{"formula": "CaF₂(110) deposited on BiGaO₃(001)", "xc": "r2SCAN+rVV10 with HSE06 band edges", "Ev(CaF₂) - Ev(BiGaO₃) [eV]": -2.81, "Ec(CaF₂) - Ec(BiGaO₃) [eV]": 3.74}